Calculated properties

Task: estimate the SevenNet-l3i5 (machine-learned potential) result for cubic KHgCl3 in Pm-3m.
Answer: unit cell volume (5 atoms) 152.3 Å³ and volume per atom 30.47 Å³

Task: estimate the MACE-MPA-0 (machine-learned potential) result for ZrNiGe2 in P4/nmm.
Answer: volume of the conventional unit cell 131.1 Å³ and number of formula units Z 2